Computed values

At the r2SCAN + SOC level, holes in HgF$_2$ (Fm$\bar{3}$m, no. 225) (remark: The undoped crystal's own electrons and holes change the coefficient by 10 μV/K or more up to 10¹⁸ per cm³ at 900 K, and the second set's often at heavier doping and lower temperature too. Those values hang on the gap, and on giving electrons and holes the same relaxation time. r2SCAN usually makes a gap too narrow. HSE06 gives these bands a gap of 2.48 eV) shows a max. power factor/τ (T = 300 K) of 10 ×10¹⁰ W/(m K² s), a max. power factor/τ (T = 600 K) of 29 ×10¹⁰ W/(m K² s) and a max. power factor/τ (T = 900 K) of 34 ×10¹⁰ W/(m K² s).
According to HSE06 + SOC, mobile electrons in BiP$_5$ (P2$_1$/m, no. 11) has a max. power factor/τ (T = 300 K) of 6.6 ×10¹⁰ W/(m K² s), a max. power factor/τ (T = 600 K) of 18 ×10¹⁰ W/(m K² s) and a max. power factor/τ (T = 900 K) of 28 ×10¹⁰ W/(m K² s).
At the r2SCAN + SOC level, holes in RbSc(SeO$_3$)$_2$ (P6$_3$mc, no. 186) shows a max. power factor/τ (T = 600 K) of 15 ×10¹⁰ W/(m K² s) and a max. power factor/τ (T = 900 K) of 17 ×10¹⁰ W/(m K² s).
At the HSE level, holes in RbTmS$_2$ (R$\bar{3}$m, no. 166) shows a max. power factor/τ (T = 300 K) of 12 ×10¹⁰ W/(m K² s), a max. power factor/τ (T = 600 K) of 25 ×10¹⁰ W/(m K² s) and a max. power factor/τ (T = 900 K) of 42 ×10¹⁰ W/(m K² s).
At the r2SCAN + SOC level, mobile electrons in pyrite-type MgTe$_2$ (remark: The undoped crystal's own electrons and holes change the coefficient by 10 μV/K or more up to 10¹⁸ per cm³ at 900 K, and the second set's often at heavier doping and lower temperature too. Those values hang on the gap, and on giving electrons and holes the same relaxation time. r2SCAN usually makes a gap too narrow. HSE06 gives these bands a gap of 1.73 eV) shows a max. power factor/τ (T = 300 K) of 7.0 ×10¹⁰ W/(m K² s), a max. power factor/τ (T = 600 K) of 16 ×10¹⁰ W/(m K² s) and a max. power factor/τ (T = 900 K) of 26 ×10¹⁰ W/(m K² s).
According to r2SCAN + SOC, holes in Sr$_3$Si$_2$B$_6$O$_{16}$ (P$\bar{1}$, no. 2) (remark: The holes are so heavy that they may hop rather than move in bands, which the calculation assumes) has a max. power factor/τ (T = 300 K) of 8.3 ×10¹⁰ W/(m K² s), a max. power factor/τ (T = 600 K) of 9.0 ×10¹⁰ W/(m K² s) and a max. power factor/τ (T = 900 K) of 8.0 ×10¹⁰ W/(m K² s).
At the r2SCAN + SOC level, electrons in ZnIn2TeS3 (P1) shows a max. power factor/τ (T = 300 K) of 1.7 ×10¹⁰ W/(m K² s), a max. power factor/τ (T = 600 K) of 5.7 ×10¹⁰ W/(m K² s) and a max. power factor/τ (T = 900 K) of 13 ×10¹⁰ W/(m K² s).
At the r2SCAN + SOC level, holes in wurtzite InAs (remark: The undoped crystal's own electrons and holes change the coefficient by 10 μV/K or more up to 10¹⁸ per cm³ at 300 K, up to 10¹⁹ at 600 K and up to 10¹⁹ at 900 K, and the second set's often at heavier doping and lower temperature too. Those values, of which some even have their sign reversed, hang on the gap, and on giving electrons and holes the same relaxation time. r2SCAN usually makes a gap too narrow. HSE06 gives these bands a gap of 0.36 eV) shows a max. power factor/τ (T = 300 K) of 4.8 ×10¹⁰ W/(m K² s), a max. power factor/τ (T = 600 K) of 18 ×10¹⁰ W/(m K² s) and a max. power factor/τ (T = 900 K) of 36 ×10¹⁰ W/(m K² s).
According to HSE06 + SOC, mobile electrons in Bi$_2$S$_3$ (R$\bar{3}$m, no. 166) has a max. power factor/τ (T = 300 K) of 2.8 ×10¹⁰ W/(m K² s), a max. power factor/τ (T = 600 K) of 8.2 ×10¹⁰ W/(m K² s) and a max. power factor/τ (T = 900 K) of 13 ×10¹⁰ W/(m K² s).
At the r2SCAN + SOC level, mobile electrons in GeSe$_2$ (Fdd2, no. 43) shows a max. power factor/τ (T = 300 K) of 8.0 ×10¹⁰ W/(m K² s), a max. power factor/τ (T = 600 K) of 14 ×10¹⁰ W/(m K² s) and a max. power factor/τ (T = 900 K) of 20 ×10¹⁰ W/(m K² s).
According to r2SCAN + SOC, holes in LaAgF$_4$ (P4/mmm, no. 123) (remark: The holes are so heavy that they may hop rather than move in bands, which the calculation assumes) has a max. power factor/τ (T = 300 K) of 9.1 ×10¹⁰ W/(m K² s), a max. power factor/τ (T = 600 K) of 8.8 ×10¹⁰ W/(m K² s) and a max. power factor/τ (T = 900 K) of 7.7 ×10¹⁰ W/(m K² s).
At the r2SCAN + SOC level, mobile electrons in KLaPdO$_3$ (C2/m, no. 12) (remark: The undoped crystal's own electrons and holes change the coefficient by 10 μV/K or more up to 10¹⁸ per cm³ at 600 K and up to 10¹⁹ at 900 K, and the second set's often at heavier doping and lower temperature too. Those values hang on the gap, and on giving electrons and holes the same relaxation time. r2SCAN usually makes a gap too narrow. HSE06 gives these bands a gap of 2.19 eV) shows a max. power factor/τ (T = 300 K) of 18 ×10¹⁰ W/(m K² s), a max. power factor/τ (T = 600 K) of 43 ×10¹⁰ W/(m K² s) and a max. power factor/τ (T = 900 K) of 67 ×10¹⁰ W/(m K² s).
At the HSE06 + SOC level, holes in marcasite-type FeP$_2$ (Pnnm, no. 58) shows a peak thermoelectric power factor per relaxation time at 300 K for a thermopower magnitude of 100 μV/K or more of 27 ×10¹⁰ W/(m K² s).
At the HSE06 + SOC level, electrons in BiAsSe3 (R3m) shows a peak thermoelectric power factor per relaxation time at 300 K for a thermopower magnitude of 100 μV/K or more of 1.9 ×10¹⁰ W/(m K² s), a peak thermoelectric power factor per relaxation time at 600 K for a thermopower magnitude of 100 μV/K or more of 9.0 ×10¹⁰ W/(m K² s) and a peak thermoelectric power factor per relaxation time at 900 K for a thermopower magnitude of 100 μV/K or more of 27 ×10¹⁰ W/(m K² s).
At the r2SCAN + SOC level, holes in Cs2Al2O(PO4)2 (P-1) (remark: The holes are so heavy that they may hop rather than move in bands, which the calculation assumes) shows a max. power factor/τ (T = 300 K) of 5.4 ×10¹⁰ W/(m K² s), a max. power factor/τ (T = 600 K) of 6.0 ×10¹⁰ W/(m K² s) and a max. power factor/τ (T = 900 K) of 5.7 ×10¹⁰ W/(m K² s).
At the HSE06 + SOC level, electrons in SrCaGaGeN (P21/m) shows a max. power factor/τ (T = 300 K) of 13 ×10¹⁰ W/(m K² s), a max. power factor/τ (T = 600 K) of 30 ×10¹⁰ W/(m K² s) and a max. power factor/τ (T = 900 K) of 45 ×10¹⁰ W/(m K² s).
According to r2SCAN + SOC, holes in åkermanite (Ca$_2$MgSi$_2$O$_7$) has a max. power factor/τ (T = 300 K) of 22 ×10¹⁰ W/(m K² s), a max. power factor/τ (T = 600 K) of 33 ×10¹⁰ W/(m K² s) and a max. power factor/τ (T = 900 K) of 35 ×10¹⁰ W/(m K² s).
According to HSE06 + SOC, mobile electrons in BaAl$_2$Te$_4$ (P4/nbm, no. 125) has a peak thermoelectric power factor per relaxation time at 300 K for a thermopower magnitude of 100 μV/K or more of 2.3 ×10¹⁰ W/(m K² s) and a peak thermoelectric power factor per relaxation time at 600 K for a thermopower magnitude of 100 μV/K or more of 9.5 ×10¹⁰ W/(m K² s).
According to HSE06 + SOC, electrons in I-Cu2WS4 (I-42m) has a peak thermoelectric power factor per relaxation time at 300 K for a thermopower magnitude of 100 μV/K or more of 6.2 ×10¹⁰ W/(m K² s).
According to HSE06 + SOC, holes in Li$_2$Ti$_6$O$_{13}$ (C2/m, no. 12) (remark: The holes are so heavy that they may hop rather than move in bands, which the calculation assumes) has a max. power factor/τ (T = 300 K) of 8.8 ×10¹⁰ W/(m K² s).
According to HSE06 + SOC, holes in ordered BeSe$_{0.5}$S$_{0.5}$ (I$\bar{4}$2d, no. 122) has a max. power factor/τ (T = 300 K) of 9.5 ×10¹⁰ W/(m K² s), a max. power factor/τ (T = 600 K) of 35 ×10¹⁰ W/(m K² s) and a max. power factor/τ (T = 900 K) of 68 ×10¹⁰ W/(m K² s).
At the HSE06 + SOC level, electrons in Ba2SnTe2S2 (P21/m) shows a max. power factor/τ (T = 300 K) of 5.7 ×10¹⁰ W/(m K² s), a max. power factor/τ (T = 600 K) of 20 ×10¹⁰ W/(m K² s) and a max. power factor/τ (T = 900 K) of 37 ×10¹⁰ W/(m K² s).
At the r2SCAN + SOC level, p-type conduction in Cs₂NaAsO₄ (P2₁/m, No. 11) (remark: The holes are so heavy that they may hop rather than move in bands, which the calculation assumes) shows a max. power factor/τ (T = 300 K) of 11 ×10¹⁰ W/(m K² s), a max. power factor/τ (T = 600 K) of 14 ×10¹⁰ W/(m K² s) and a max. power factor/τ (T = 900 K) of 13 ×10¹⁰ W/(m K² s).
At the r2SCAN + SOC level, holes in ordered Ga$_{0.5}$Al$_{0.5}$Sb (P$\bar{4}$m2, no. 115) (remark: The undoped crystal's own electrons and holes change the coefficient by 10 μV/K or more up to 10¹⁸ per cm³ at 600 K and up to 10¹⁹ at 900 K, and the second set's often at heavier doping and lower temperature too. Those values hang on the gap, and on giving electrons and holes the same relaxation time. r2SCAN usually makes a gap too narrow. HSE06 gives these bands a gap of 0.86 eV) shows a max. power factor/τ (T = 300 K) of 4.8 ×10¹⁰ W/(m K² s), a max. power factor/τ (T = 600 K) of 18 ×10¹⁰ W/(m K² s) and a max. power factor/τ (T = 900 K) of 38 ×10¹⁰ W/(m K² s).